Calculated properties

* MgB2SnO6 (space group R-3): PBEsol lowest optical phonon at the zone centre (negative if imaginary) 206.8 cm⁻¹, mean lattice thermal conductivity at 300 K 14.49 W/(m K), lattice thermal conductivity across the c axis at 300 K 16.01 W/(m K), lattice thermal conductivity along the c axis at 300 K 11.46 W/(m K), mean lattice thermal conductivity at 300 K with a single isotope of each element 15.10 W/(m K)
* orthorhombic zinc monoantimonide, +2% uniaxial strain along [100]: PBEsol lowest optical phonon at the zone centre (negative if imaginary) 33.09 cm⁻¹
* L11 PtCu, +4.5% uniaxial strain along [0001]: SevenNet-0 (machine-learned potential) lowest optical phonon at the zone centre (negative if imaginary) 76.85 cm⁻¹
* hcp Re (space group P63/mmc): PET-MAD-S 1.6 (machine-learned potential) lowest optical phonon at the zone centre (negative if imaginary) 116.1 cm⁻¹
* delta-titanium hydride, at 4.5 GPa: PBEsol lowest optical phonon at the zone centre (negative if imaginary) 1206 cm⁻¹
* cubic BN (boron nitride) (space group F4̄3m, No. 216), -3% biaxial strain in the (001) plane: PBEsol lowest optical phonon at the zone centre (negative if imaginary) 1093 cm⁻¹
* zinc blende gallium arsenide (space group F4̄3m, No. 216), -1.2% uniaxial strain along [110]: LDA lowest optical phonon at the zone centre (negative if imaginary) 272.5 cm⁻¹
* α′-Ag₃In (space group Pm3̄m, No. 221), -1.5% biaxial strain in the (001) plane, other dimensions held: r2SCAN lowest optical phonon at the zone centre (negative if imaginary) 95.92 cm⁻¹
* cubic V1 Zn3 (space group Pm3̄m, No. 221), at 2 GPa: LDA lowest optical phonon at the zone centre (negative if imaginary) 167.1 cm⁻¹
* antifluorite magnesium stannide (space group Fm3̄m, No. 225), +2% biaxial strain in the (001) plane: PBEsol lowest optical phonon at the zone centre (negative if imaginary) 180.6 cm⁻¹
* Al3S2 (space group R32): LDA lowest optical phonon at the zone centre (negative if imaginary) 98.62 cm⁻¹
* trigonal ordered In₀.₃₇₅Ga₀.₃₇₅Al₀.₂₅P (space group P3m1, No. 156): PET-OMat-S (machine-learned potential) lowest optical phonon at the zone centre (negative if imaginary) 32.87 cm⁻¹
* antifluorite Rb2Se (space group Fm-3m), -2.25% biaxial strain in the (001) plane: PBEsol lowest optical phonon at the zone centre (negative if imaginary) 77.95 cm⁻¹, mean lattice thermal conductivity at 300 K 2.341 W/(m K), lattice thermal conductivity across the c axis at 300 K 2.247 W/(m K), lattice thermal conductivity along the c axis at 300 K 2.529 W/(m K), mean lattice thermal conductivity at 300 K with a single isotope of each element 2.355 W/(m K)
* rhombohedral Al1 C1 N1 Ti1 (space group R3m, No. 160): PBEsol lowest optical phonon at the zone centre (negative if imaginary) 148.8 cm⁻¹
* cubic Ta1 Ti2 W1 (space group Fm3̄m, No. 225): r2SCAN lowest optical phonon at the zone centre (negative if imaginary) 62.29 cm⁻¹
* tetragonal C1 Hf1 N3 Ti3 (space group P4mm, No. 99): PBEsol lowest optical phonon at the zone centre (negative if imaginary) 137.3 cm⁻¹, resistivity from phonons at 300 K (in the basal plane) 23.08 μΩ cm, resistivity from phonons at 300 K (along c) 38.10 μΩ cm, electron-phonon coupling constant λ 0.692, electrons' mean free path at 300 K 3.801 nm